Computed values

According to WC, AuClIK [No. 160] has a conventional cell volume (hexagonal axes, Z = 3) of 543.9 Å³.
At the DFT-HSE06 level, Au8Ag2InGa [C2/m] shows a conventional cell volume of 425.5 Å³, a number of formula units Z of 2 and a volume per atom of 17.73 Å³.